VH₂P₃O₁₀ (P2₁/c, #14) by r2SCAN+U → Vzz at the V nucleus 7.30 ×10²¹ V/m², V-site field-gradient asymmetry parameter 0.86, size of the V NMR quadrupolar coupling CQ 9.18 MHz, V NQR frequency ν_NQR (highest line) 1.81 MHz
Ti2VMo6 (C2/m) by r²SCAN → Vzz at the Ti nucleus 0.93 ×10²¹ V/m², Ti-site field-gradient asymmetry parameter 0.83, size of the Ti NMR quadrupolar coupling CQ 5.57 MHz, Ti NQR frequency ν_NQR (highest line) 1.11 MHz, Vzz at the V nucleus 1.05 ×10²¹ V/m², V-site field-gradient asymmetry parameter 0.75
Hf₂Zr₃Rh (Cmmm, #65) by r²SCAN → Vzz at the Hf nucleus 12.7 ×10²¹ V/m², Hf-site field-gradient asymmetry parameter 0.11, size of the Hf NMR quadrupolar coupling CQ 1035 MHz, Hf NQR frequency ν_NQR (highest line) 222 MHz, Vzz at the Rh nucleus -6.82 ×10²¹ V/m², Rh-site field-gradient asymmetry parameter 0.25
Ba₂Cu₆GaSi (R-3m, #166) by r²SCAN → Vzz at the Ba nucleus -8.01 ×10²¹ V/m², Ba-site field-gradient asymmetry parameter 0.00, size of the Ba NMR quadrupolar coupling CQ 45.7 MHz, Ba NQR frequency ν_NQR (highest line) 22.9 MHz, Vzz at the Cu nucleus -3.39 ×10²¹ V/m², Cu-site field-gradient asymmetry parameter 0.61
Nb₄SiTe₄ (Pbam, #55) by r2SCAN+rVV10 → Vzz at the Si nucleus 3.14 ×10²¹ V/m², Si-site field-gradient asymmetry parameter 0.08
MgZrSn (P4/nmm, #129) by r²SCAN → Vzz at the Mg nucleus -0.51 ×10²¹ V/m², Mg-site field-gradient asymmetry parameter 0.00, size of the Mg NMR quadrupolar coupling CQ 2.48 MHz, Mg NQR frequency ν_NQR (highest line) 0.743 MHz, Vzz at the Zr nucleus -1.01 ×10²¹ V/m², Zr-site field-gradient asymmetry parameter 0.00
HgMn(SeCN)4 (I-4) by r²SCAN → Vzz at the Mn nucleus 0.56 ×10²¹ V/m², Mn-site field-gradient asymmetry parameter 0.00, size of the Mn NMR quadrupolar coupling CQ 4.46 MHz, Mn NQR frequency ν_NQR (highest line) 1.34 MHz, C-site field-gradient asymmetry parameter 0.01
AgAuBi₆ (R-3, #148) by r2SCAN+rVV10 → Vzz at the Ag nucleus 5.58 ×10²¹ V/m², Ag-site field-gradient asymmetry parameter 0.00, Vzz at the Bi nucleus -12.6 ×10²¹ V/m², Bi-site field-gradient asymmetry parameter 0.65, size of the Bi NMR quadrupolar coupling CQ 129 MHz, Bi NQR frequency ν_NQR (highest line) 20.8 MHz
V₄AuGeC₂ (P-6m2, #187) by r²SCAN → Vzz at the Ge nucleus -18.6 ×10²¹ V/m², Ge-site field-gradient asymmetry parameter 0.00, size of the Ge NMR quadrupolar coupling CQ 88.4 MHz, Ge NQR frequency ν_NQR (highest line) 14.7 MHz, C-site field-gradient asymmetry parameter 0.00
Y₂PtCu₃Ga₄ (P-4m2, #115) by r²SCAN → Vzz at the Y nucleus 1.91 ×10²¹ V/m², Y-site field-gradient asymmetry parameter 0.26
LaNi₂GeP (P4/nmm, #129) by r²SCAN → Vzz at the La nucleus 4.92 ×10²¹ V/m², La-site field-gradient asymmetry parameter 0.00, size of the La NMR quadrupolar coupling CQ 24.5 MHz, La NQR frequency ν_NQR (highest line) 5.25 MHz, Vzz at the Ge nucleus -11.8 ×10²¹ V/m², Ge-site field-gradient asymmetry parameter 0.00
Cs₆BaO₄ (P6₃mc, #186) by r2SCAN+rVV10 → Vzz at the Ba nucleus 3.93 ×10²¹ V/m², Ba-site field-gradient asymmetry parameter 0.00, size of the Ba NMR quadrupolar coupling CQ 22.4 MHz, Ba NQR frequency ν_NQR (highest line) 11.2 MHz
CsAgTe₂ (C2/m, #12) by r2SCAN+rVV10 → Vzz at the Cs nucleus 1.67 ×10²¹ V/m², Cs-site field-gradient asymmetry parameter 0.33, size of the Cs NMR quadrupolar coupling CQ 0.138 MHz, Cs NQR frequency ν_NQR (highest line) 0.029 MHz, Vzz at the Ag nucleus 6.24 ×10²¹ V/m², Ag-site field-gradient asymmetry parameter 0.04
PdVO₄ (I4₁md, #109) by r²SCAN → Vzz at the V nucleus 8.52 ×10²¹ V/m², V-site field-gradient asymmetry parameter 0.65, size of the V NMR quadrupolar coupling CQ 10.7 MHz, V NQR frequency ν_NQR (highest line) 2.19 MHz
Ba₄RhS (C2/m, #12) by r2SCAN+rVV10 → Vzz at the Rh nucleus 5.47 ×10²¹ V/m², Rh-site field-gradient asymmetry parameter 0.24, Vzz at the S nucleus -1.23 ×10²¹ V/m², S-site field-gradient asymmetry parameter 0.05, size of the S NMR quadrupolar coupling CQ 2.06 MHz, S NQR frequency ν_NQR (highest line) 1.03 MHz
CaY₃Ir (P2₁/m, #11) by r²SCAN → Vzz at the Ca nucleus -1.07 ×10²¹ V/m², size of the Ca NMR quadrupolar coupling CQ 1.05 MHz, Ca NQR frequency ν_NQR (highest line) 0.225 MHz